Simulation summary

According to r2SCAN+rVV10, Si$_{56}$H$_{44}$ glass (1.948 g/cc) (remark: a learned potential made the glass) has a c$_{v}$ (harmonic, 500 K) of 1.15 J/(g K) and a c$_{v}$ (harmonic, 600 K) of 1.22 J/(g K). According to r2SCAN+rVV10, (TiO$_{2}$)$_{0.773}$(La$_{2}$O$_{3}$)$_{0.227}$ glass (remark: a learned potential made the glass) has a c$_{v}$ (harmonic, 100 K) of 0.200 J/(g K), a c$_{v}$ (harmonic, 150 K) of 0.304 J/(g K), a c$_{v}$ (harmonic, 200 K) of 0.383 J/(g K), a c$_{v}$ (harmonic, 250 K) of 0.441 J/(g K), a c$_{v}$ (harmonic, 300 K) of 0.483 J/(g K) and a c$_{v}$ (harmonic, 400 K) of 0.537 J/(g K). According to r²SCAN, non-crystalline Fe$_{49}$Co$_{27}$Ta$_{18}$B$_{6}$ (remark: a learned potential made the glass) has a c$_{v}$ (harmonic, 500 K) of 0.313 J/(g K) and a c$_{v}$ (harmonic, 600 K) of 0.317 J/(g K). According to r2SCAN+rVV10, amorphous Sn66Hf18In16 oxide (remark: a learned potential made the glass) has a c$_{v}$ (harmonic, 100 K) of 0.144 J/(g K), a c$_{v}$ (harmonic, 150 K) of 0.216 J/(g K), a c$_{v}$ (harmonic, 200 K) of 0.273 J/(g K), a c$_{v}$ (harmonic, 250 K) of 0.315 J/(g K), a c$_{v}$ (harmonic, 300 K) of 0.346 J/(g K) and a c$_{v}$ (harmonic, 400 K) of 0.386 J/(g K). At the r2SCAN+rVV10 level, Si$_{0.58}$Mg$_{0.34}$Ca$_{0.08}$O$_{1.072}$N$_{0.339}$ glass (remark: a learned potential made the glass) shows a c$_{v}$ (harmonic, 100 K) of 0.260 J/(g K), a c$_{v}$ (harmonic, 150 K) of 0.426 J/(g K), a c$_{v}$ (harmonic, 200 K) of 0.565 J/(g K), a c$_{v}$ (harmonic, 250 K) of 0.678 J/(g K), a c$_{v}$ (harmonic, 300 K) of 0.770 J/(g K) and a c$_{v}$ (harmonic, 400 K) of 0.902 J/(g K). At the r2SCAN+rVV10 level, C$_{65}$Si$_{17}$N$_{11}$H$_{7}$ glass (2.891 g/cc) (remark: a learned potential made the glass; the alloy has partly unmixed) shows a c$_{v}$ (harmonic, 100 K) of 0.124 J/(g K), a c$_{v}$ (harmonic, 150 K) of 0.271 J/(g K), a c$_{v}$ (harmonic, 200 K) of 0.428 J/(g K), a c$_{v}$ (harmonic, 250 K) of 0.582 J/(g K), a c$_{v}$ (harmonic, 300 K) of 0.725 J/(g K) and a c$_{v}$ (harmonic, 400 K) of 0.963 J/(g K). At the r2SCAN+rVV10 level, C$_{89}$H$_{11}$ glass (3.221 g/cc) (remark: a learned potential made the glass; the glass is under strong stress) shows a c$_{v}$ (harmonic, 100 K) of 0.0403 J/(g K), a c$_{v}$ (harmonic, 150 K) of 0.131 J/(g K), a c$_{v}$ (harmonic, 200 K) of 0.269 J/(g K), a c$_{v}$ (harmonic, 250 K) of 0.435 J/(g K), a c$_{v}$ (harmonic, 300 K) of 0.612 J/(g K) and a c$_{v}$ (harmonic, 400 K) of 0.949 J/(g K). According to r2SCAN+rVV10, (SiO$_{2}$)$_{0.478}$(CaO)$_{0.435}$(Al$_{2}$O$_{3}$)$_{0.087}$ glass (remark: a learned potential made the glass) has a c$_{v}$ (harmonic, 100 K) of 0.291 J/(g K), a c$_{v}$ (harmonic, 150 K) of 0.446 J/(g K), a c$_{v}$ (harmonic, 200 K) of 0.567 J/(g K), a c$_{v}$ (harmonic, 250 K) of 0.662 J/(g K), a c$_{v}$ (harmonic, 300 K) of 0.739 J/(g K) and a c$_{v}$ (harmonic, 400 K) of 0.849 J/(g K). According to r2SCAN+rVV10, Zn$_{28.57}$Sn$_{14.29}$O$_{57.14}$ glass (at.%) (remark: a learned potential made the glass) has a c$_{v}$ (harmonic, 100 K) of 0.201 J/(g K), a c$_{v}$ (harmonic, 150 K) of 0.288 J/(g K), a c$_{v}$ (harmonic, 200 K) of 0.355 J/(g K), a c$_{v}$ (harmonic, 250 K) of 0.403 J/(g K), a c$_{v}$ (harmonic, 300 K) of 0.438 J/(g K) and a c$_{v}$ (harmonic, 400 K) of 0.482 J/(g K). According to r2SCAN+rVV10, Hf$_{0.75}$Si$_{0.25}$O$_{1.556}$N$_{0.296}$ glass (remark: a learned potential made the glass) has a c$_{v}$ (harmonic, 100 K) of 0.123 J/(g K), a c$_{v}$ (harmonic, 150 K) of 0.183 J/(g K), a c$_{v}$ (harmonic, 200 K) of 0.232 J/(g K), a c$_{v}$ (harmonic, 250 K) of 0.269 J/(g K), a c$_{v}$ (harmonic, 300 K) of 0.298 J/(g K) and a c$_{v}$ (harmonic, 400 K) of 0.338 J/(g K). According to r2SCAN+rVV10, (SiO$_{2}$)$_{0.883}$(Al$_{2}$O$_{3}$)$_{0.061}$(B$_{2}$O$_{3}$)$_{0.056}$ glass (remark: a learned potential made the glass; the cells have voids) has a c$_{v}$ (harmonic, 100 K) of 0.269 J/(g K), a c$_{v}$ (harmonic, 150 K) of 0.421 J/(g K), a c$_{v}$ (harmonic, 200 K) of 0.550 J/(g K), a c$_{v}$ (harmonic, 250 K) of 0.659 J/(g K), a c$_{v}$ (harmonic, 300 K) of 0.751 J/(g K) and a c$_{v}$ (harmonic, 400 K) of 0.893 J/(g K). According to r2SCAN+rVV10, Ge$_{14}$Sb$_{33}$Se$_{53}$ glass (remark: a learned potential made the glass) has a c$_{v}$ (harmonic, 100 K) of 0.202 J/(g K), a c$_{v}$ (harmonic, 150 K) of 0.233 J/(g K), a c$_{v}$ (harmonic, 200 K) of 0.248 J/(g K), a c$_{v}$ (harmonic, 250 K) of 0.255 J/(g K), a c$_{v}$ (harmonic, 300 K) of 0.260 J/(g K) and a c$_{v}$ (harmonic, 400 K) of 0.264 J/(g K). According to r2SCAN+rVV10, (Ta$_{2}$O$_{5}$)$_{0.76}$(Nb$_{2}$O$_{5}$)$_{0.24}$ glass (remark: a learned potential made the glass) has a c$_{v}$ (harmonic, 500 K) of 0.384 J/(g K) and a c$_{v}$ (harmonic, 600 K) of 0.398 J/(g K). At the r2SCAN+rVV10 level, amorphous Hf73Lu16Al11 oxide (remark: a learned potential made the glass) shows a c$_{v}$ (harmonic, 500 K) of 0.334 J/(g K) and a c$_{v}$ (harmonic, 600 K) of 0.345 J/(g K). According to r²SCAN, non-crystalline Co$_{61}$W$_{5}$B$_{34}$ (remark: a learned potential made the glass) has a c$_{v}$ (harmonic, 100 K) of 0.191 J/(g K), a c$_{v}$ (harmonic, 150 K) of 0.282 J/(g K), a c$_{v}$ (harmonic, 200 K) of 0.344 J/(g K), a c$_{v}$ (harmonic, 250 K) of 0.386 J/(g K), a c$_{v}$ (harmonic, 300 K) of 0.416 J/(g K) and a c$_{v}$ (harmonic, 400 K) of 0.451 J/(g K). According to r2SCAN+rVV10, (In$_{2}$O$_{3}$)$_{0.6}$(Al$_{2}$O$_{3}$)$_{0.4}$ glass (remark: a learned potential made the glass) has a c$_{v}$ (harmonic, 100 K) of 0.178 J/(g K), a c$_{v}$ (harmonic, 150 K) of 0.269 J/(g K), a c$_{v}$ (harmonic, 200 K) of 0.343 J/(g K), a c$_{v}$ (harmonic, 250 K) of 0.399 J/(g K), a c$_{v}$ (harmonic, 300 K) of 0.441 J/(g K) and a c$_{v}$ (harmonic, 400 K) of 0.497 J/(g K). At the r2SCAN+rVV10 level, La$_{0.88}$Si$_{0.12}$O$_{1.174}$N$_{0.258}$ glass (remark: a learned potential made the glass) shows a c$_{v}$ (harmonic, 500 K) of 0.378 J/(g K) and a c$_{v}$ (harmonic, 600 K) of 0.387 J/(g K). According to r2SCAN+rVV10, (HfO$_{2}$)$_{0.425}$(ZrO$_{2}$)$_{0.324}$(La$_{2}$O$_{3}$)$_{0.117}$(MgO)$_{0.134}$ glass (remark: a learned potential made the glass) has a c$_{v}$ (harmonic, 100 K) of 0.146 J/(g K), a c$_{v}$ (harmonic, 150 K) of 0.220 J/(g K), a c$_{v}$ (harmonic, 200 K) of 0.276 J/(g K), a c$_{v}$ (harmonic, 250 K) of 0.318 J/(g K), a c$_{v}$ (harmonic, 300 K) of 0.347 J/(g K) and a c$_{v}$ (harmonic, 400 K) of 0.384 J/(g K). At the r²SCAN level, amorphous Ni44Au31B18P7 (remark: a learned potential made the glass) shows a c$_{v}$ (harmonic, 500 K) of 0.261 J/(g K) and a c$_{v}$ (harmonic, 600 K) of 0.265 J/(g K). According to r²SCAN, non-crystalline W$_{70}$B$_{30}$ (at.%) (remark: a learned potential made the glass) has a c$_{v}$ (harmonic, 500 K) of 0.176 J/(g K) and a c$_{v}$ (harmonic, 600 K) of 0.180 J/(g K). At the r2SCAN+rVV10 level, (ZnO)$_{0.788}$(In$_{2}$O$_{3}$)$_{0.152}$(Al$_{2}$O$_{3}$)$_{0.061}$ glass (remark: a learned potential made the glass) shows a c$_{v}$ (harmonic, 100 K) of 0.212 J/(g K), a c$_{v}$ (harmonic, 150 K) of 0.304 J/(g K), a c$_{v}$ (harmonic, 200 K) of 0.374 J/(g K), a c$_{v}$ (harmonic, 250 K) of 0.425 J/(g K), a c$_{v}$ (harmonic, 300 K) of 0.461 J/(g K) and a c$_{v}$ (harmonic, 400 K) of 0.506 J/(g K). At the r²SCAN level, amorphous Ti43Zr30Si27 (remark: a learned potential made the glass) shows a c$_{v}$ (harmonic, 100 K) of 0.236 J/(g K), a c$_{v}$ (harmonic, 150 K) of 0.321 J/(g K), a c$_{v}$ (harmonic, 200 K) of 0.367 J/(g K), a c$_{v}$ (harmonic, 250 K) of 0.393 J/(g K), a c$_{v}$ (harmonic, 300 K) of 0.408 J/(g K) and a c$_{v}$ (harmonic, 400 K) of 0.425 J/(g K). At the r2SCAN+rVV10 level, (HfO$_{2}$)$_{0.462}$(TiO$_{2}$)$_{0.385}$(La$_{2}$O$_{3}$)$_{0.099}$(SiO$_{2}$)$_{0.055}$ glass (remark: a learned potential made the glass) shows a c$_{v}$ (harmonic, 500 K) of 0.433 J/(g K) and a c$_{v}$ (harmonic, 600 K) of 0.448 J/(g K). According to r²SCAN, Mo$_{58}$Si$_{12}$B$_{6}$N$_{24}$ glass (remark: a learned potential made the glass) has a c$_{v}$ (harmonic, 100 K) of 0.158 J/(g K), a c$_{v}$ (harmonic, 150 K) of 0.225 J/(g K), a c$_{v}$ (harmonic, 200 K) of 0.270 J/(g K), a c$_{v}$ (harmonic, 250 K) of 0.301 J/(g K), a c$_{v}$ (harmonic, 300 K) of 0.323 J/(g K) and a c$_{v}$ (harmonic, 400 K) of 0.350 J/(g K). At the r2SCAN+rVV10 level, amorphous Si38H35N27 at 2.098 g/cm³ (remark: a learned potential made the glass) shows a c$_{v}$ (harmonic, 500 K) of 1.18 J/(g K) and a c$_{v}$ (harmonic, 600 K) of 1.27 J/(g K). At the r2SCAN+rVV10 level, amorphous Si63Al37 oxynitride with 24% N (remark: a learned potential made the glass) shows a c$_{v}$ (harmonic, 100 K) of 0.227 J/(g K), a c$_{v}$ (harmonic, 150 K) of 0.386 J/(g K), a c$_{v}$ (harmonic, 200 K) of 0.525 J/(g K), a c$_{v}$ (harmonic, 250 K) of 0.643 J/(g K), a c$_{v}$ (harmonic, 300 K) of 0.741 J/(g K) and a c$_{v}$ (harmonic, 400 K) of 0.886 J/(g K). At the r2SCAN+rVV10 level, (ZnO)$_{0.597}$(MgO)$_{0.298}$(Al$_{2}$O$_{3}$)$_{0.105}$ glass (remark: a learned potential made the glass) shows a c$_{v}$ (harmonic, 100 K) of 0.249 J/(g K), a c$_{v}$ (harmonic, 150 K) of 0.377 J/(g K), a c$_{v}$ (harmonic, 200 K) of 0.478 J/(g K), a c$_{v}$ (harmonic, 250 K) of 0.554 J/(g K), a c$_{v}$ (harmonic, 300 K) of 0.609 J/(g K) and a c$_{v}$ (harmonic, 400 K) of 0.681 J/(g K). At the r2SCAN+rVV10 level, Si$_{60}$B$_{40}$ glass (1.956 g/cc) (remark: a learned potential made the glass) shows a c$_{v}$ (harmonic, 500 K) of 1.03 J/(g K) and a c$_{v}$ (harmonic, 600 K) of 1.07 J/(g K). According to r2SCAN+rVV10, Si$_{0.95}$Al$_{0.05}$O$_{1.34}$N$_{0.423}$ glass (remark: a learned potential made the glass) has a c$_{v}$ (harmonic, 500 K) of 0.968 J/(g K) and a c$_{v}$ (harmonic, 600 K) of 1.04 J/(g K). According to r2SCAN+rVV10, amorphous B44Si39Ca17 oxide (remark: a learned potential made the glass) has a c$_{v}$ (harmonic, 100 K) of 0.304 J/(g K), a c$_{v}$ (harmonic, 150 K) of 0.457 J/(g K), a c$_{v}$ (harmonic, 200 K) of 0.585 J/(g K), a c$_{v}$ (harmonic, 250 K) of 0.695 J/(g K), a c$_{v}$ (harmonic, 300 K) of 0.787 J/(g K) and a c$_{v}$ (harmonic, 400 K) of 0.932 J/(g K). At the r2SCAN+rVV10 level, Ge$_{27}$Te$_{23}$S$_{50}$ glass (remark: a learned potential made the glass) shows a c$_{v}$ (harmonic, 100 K) of 0.222 J/(g K), a c$_{v}$ (harmonic, 150 K) of 0.278 J/(g K), a c$_{v}$ (harmonic, 200 K) of 0.313 J/(g K), a c$_{v}$ (harmonic, 250 K) of 0.334 J/(g K), a c$_{v}$ (harmonic, 300 K) of 0.347 J/(g K) and a c$_{v}$ (harmonic, 400 K) of 0.362 J/(g K). According to r2SCAN+rVV10, Ge$_{9}$Si$_{10}$As$_{27}$Se$_{54}$ glass (remark: a learned potential made the glass) has a c$_{v}$ (harmonic, 500 K) of 0.336 J/(g K) and a c$_{v}$ (harmonic, 600 K) of 0.338 J/(g K).